formula & space group & theory & average distance from Sr to its 5 nearest neighbors [Å] \\
\hline
monoclinic Sr₂ZnTeO₆ & C2/m & DFT-r2SCAN & 2.617 \\